Computed values

| crystal | space group | theory | result |
|---|---|---|---|
| Ni₆Sc₂Ge | C2/m | r2SCAN | unit cell volume 236.7 Å³; number of atoms in the cell 18 |
| Cu₄La₃Ba₂O₁₀ | I4mm | r2SCAN | unit cell volume (Z = 2) 570.8 Å³ |
| zinc aluminum sulfide | P4̄2m | r2SCAN | unit cell volume 144.0 Å³; number of atoms in the cell 7 |
| In₄CaSr₂O₉ | R32 | HSE06 | unit cell volume (hexagonal axes) 693.1 Å³; number of atoms in the cell 48; volume per atom 14.44 Å³ |
| RhTeCl | C2/m | r²SCAN+rVV10 | unit cell volume (12 atoms) 279.2 Å³; volume per atom 23.27 Å³ |
| V₃CaO₈ | C2/m | HSE06 | unit cell volume 322.1 Å³; number of formula units Z 2 |
| ScTaO4 | I41/amd | r2SCAN | unit cell volume (24 atoms) 315.5 Å³ |
| GaAu₂MgCa | F222 | MS1 | unit cell volume 419.8 Å³; number of atoms in the cell 20 |
| Os₂La₂I | P6₃/mmc | PBE | unit cell volume (Z = 2) 293.2 Å³ |
| TiCaLi₂O₄ | Pmn2₁ | r2SCAN | unit cell volume (Z = 2) 188.6 Å³ |
| yttrium orthoniobate | P2₁ | PBEsol | unit cell volume 141.0 Å³; number of formula units Z 2; volume per atom 11.75 Å³ |
| GaMnB | Cmcm | r2SCAN | unit cell volume 131.3 Å³; number of atoms in the cell 12 |
| zinc-blende carborundum | - | rSCAN | unit cell volume 82.65 Å³; number of atoms in the cell 8 |
| SrLaO2(O2) | Amm2 | r²SCAN+rVV10 | unit cell volume (Z = 2) 196.3 Å³ |
| HfZr2CN2 | P3m1 | PBEsol | unit cell volume 71.86 Å³; number of formula units Z 1 |
| AgCaBa₂ | P4mm | r2SCAN | unit cell volume (Z = 1) 172.6 Å³ |
| Al4Te | P42/nmc | PBEsol | unit cell volume (10 atoms) 207.2 Å³; volume per atom 20.72 Å³ |
| Ge₃SnO₈ | C2/m | PET-OMAD-S (machine-learned potential) | unit cell volume 241.7 Å³; number of atoms in the cell 24; volume per atom 10.07 Å³ |
| AgPd₂Mg | P4/mmm | r2SCAN | unit cell volume 63.24 Å³; number of formula units Z 1; volume per atom 15.81 Å³ |
| TiZrS₆ | Pm | r²SCAN+D3(BJ)-ATM | unit cell volume 158.7 Å³; number of atoms in the cell 8 |
| Ca₃BaGe₂ | Pmc2₁ | r²SCAN+D3(BJ) | unit cell volume 361.7 Å³; number of formula units Z 2 |
| RhKGeS₄ | Imma | r2SCAN | unit cell volume 593.4 Å³; number of atoms in the cell 28 |
| Hf₃CN | R3m | OFR2 | unit cell volume (hexagonal axes) 211.8 Å³; number of formula units Z 3 |
| HgCdTe₂ | R3m | r2SCAN | unit cell volume (hexagonal axes) 848.9 Å³; number of formula units Z 6; volume per atom 35.37 Å³ |